Computed values

Calculations on amorphous Al54Y46 oxynitride with 12% N with r²SCAN+rVV10 (remark: a learned potential made the glass) yield a mass per unit volume of 4.18 g/cc.

Calculations on IrCo2Cu2Al in Imm2 with r2SCAN yield a spin polarization near E$_{F}$ of -53.23 % and a largest single-site spin moment (m$_{max}$) of 1.928 μB.

Calculations on Ca2Ag4Ga3Sn in P-4m2 with r2SCAN yield a color coordinate L* of 87, an a* (CIELAB colour) of -4, a CIELAB b* of 15 and a C* (CIELAB color) of 16.

With r2SCAN, we obtain for monoclinic TiCe$_{4}$O$_{4}$Te$_{4}$ in C2/m a magnetization M of 0.31 Bohr magnetons per atom.

Calculations on monoclinic Pu$_{2}$BiK$_{3}$Te$_{6}$ in C2/m with r²SCAN+rVV10 yield a cell volume per atom of 36.6 Å3/atom.

With PBEsol, we obtain for RuPd3Co2 in P3m1 a DOS near E$_{F}$ (about ±0.2 eV) of 1.297 states/eV per atom, a spin polarization near E$_{F}$ of -30.05 % and a largest single-site spin moment (m$_{max}$) of 1.838 μB.

Calculations on Li5CoH8 in Cmmm with r2SCAN yield an energy above the hull (EAH) of 20 meV atom⁻¹, an atomisation energy per atom of 2.63 eV/atom and a theoretical density of 1.45 g/cc.

With r2SCAN, we obtain for La5Fe3In2 in I213 a magnetization M of 0.00 Bohr magnetons per atom.

Calculations on cubic Al$_{2}$Pd in Fm$\bar{3}$m (temp. 300 K) with r2SCAN (remark: metallic, and in good metals electrons carry most of the heat; the lattice part leaves out scattering by electrons, so may be too high) yield an electronic part of the thermal conductivity at room temperature derived from the electrical resistivity via the W–F law of 120 W/m-K, a lattice thermal conductivity of 12 W/m-K, a κ$_{lat}$ without phonon-isotope scattering of 12 W/m-K, a κ$_{L}$ at 100 nm grain size of 7.3 W/m-K, a thermal diffusivity of the lattice of 5.4 mm²/s, a volumetric specific heat at constant volume of 2.21 MJ/(m³ K) and an anharmonic phonon linewidth as a percentage of phonon frequency (weighted by heat capacity) of 1.3.

Calculations on trigonal ZrPt$_{2}$O$_{6}$ in P$\bar{3}$1m with r2SCAN yield a 11 component of the elastic stiffness tensor in Voigt notation of 388 GPa, a 12 component of the elastic stiffness tensor in Voigt notation of 197 GPa, a 13 component of the elastic stiffness tensor in Voigt notation of 183 GPa, a 33 component of the elastic stiffness tensor in Voigt notation of 219 GPa, a 44 component of the elastic stiffness tensor in Voigt notation of 133 GPa and a 15 component of the elastic stiffness tensor in Voigt notation of 6.4 GPa.

Calculations on a substitutional oxygen impurity at the carbon site paired with a substitutional sulfur impurity at the carbon site in 4H-SiC in P6$_{3}$mc with r2SCAN (remark: O_C–S_C(+4) may not be converged) yield an E(4+/2+) - E$_{VBM}$ of 0.40 eV.

Calculations on ZnTe (100) (F$\bar{4}$3m) on an InP (100) (F$\bar{4}$3m) substrate, lattice match 2 with HSE06 (remark: this method missed its lab check) yield a conduction band offset (film relative to the substrate) of 1.30 eV.

With r2SCAN, we obtain for orthorhombic AlSc in Pbcm a paramagnetic Curie temperature θ$_{p}$ of 45 K.

Calculations on the (001) surface of stannite Cu2MnSnS4 in I-42m (ending in half a plane of Cu over 2 S) with r2SCAN yield a Cu surface-atom displacement along the outward normal, referenced to the slab center of -1.10 Å.

Calculations on the (100) surface of tetragonal Co$_{2}$MgSi in P4/mmm (terminated by a half layer of MgSi over 2 Co) with r2SCAN yield a WF of 3.59 eV.

With r2SCAN, we obtain for rhombohedral NaAsF$_{6}$ a specific heat c$_{v}$ at 298 K of 0.737 kJ/(kg K).

Calculations on Fm-3m Al(111) on Fm-3m Au(111) with r²SCAN+rVV10 yield an interfacial work of separation of 2.47 J/m^2, a minimum interfacial distance of 2.52 Å and an interfacial contact potential of -1.18 eV.

Calculations on tetragonal AcSbS in P4/nmm with r²SCAN+rVV10 yield a number of 3p electrons per sulfur atom in filled states of 4.6 and an occupied S 3p band center relative to the Fermi level of -3.12 eV.

With r2SCAN, we obtain for tetragonal Pd$_{2}$CoFeP$_{2}$ in P$\bar{4}$m2 a 11 component of the elastic stiffness tensor in Voigt notation of 275 GPa, a 12 component of the elastic stiffness tensor in Voigt notation of 142 GPa, a 13 component of the elastic stiffness tensor in Voigt notation of 135 GPa, a 33 component of the elastic stiffness tensor in Voigt notation of 371 GPa, a 44 component of the elastic stiffness tensor in Voigt notation of 38.4 GPa and a 66 component of the elastic stiffness tensor in Voigt notation of 111 GPa.

With r2SCAN, we obtain for SrCr5S8 in Cm a V$_{zz}$(Sr) of -5.25 ×10²¹ V/m², a (V$_{xx}$ − V$_{yy}$)/V$_{zz}$ at the Sr site of 0.31, a magnitude of C$_{Q}$(Sr) of 38.8 MHz and a position of the highest-frequency peak in the strontium NQR spectrum of 6.41 MHz.

With r2SCAN, we obtain for L12 AgCu$_{3}$ a cell volume per atom of 12.9 Å3/atom.

Calculations on orthorhombic Al$_{6}$Zn$_{6}$Y$_{2}$Gd in Fmmm with HSE06 yield a theoretical band gap E$_{g}$ of 0.00 eV.

Calculations on holes in tetragonal BeZnGe$_{2}$N$_{4}$ in I$\bar{4}$ with r²SCAN + spin-orbit coupling yield a Seebeck coefficient α for a doping density of 1e+18/cm³ at 900 K of 792 μV/K, a Seebeck coefficient α for a doping density of 1e+19/cm³ at 900 K of 594 μV/K, a Seebeck coefficient α for a doping density of 1e+20/cm³ at 900 K of 398 μV/K and a Seebeck coefficient α for a doping density of 1e+21/cm³ at 900 K of 215 μV/K.

With r2SCAN, we obtain for a freestanding sheet of GaInCl$_{6}$ an ionization energy of 8.39 eV.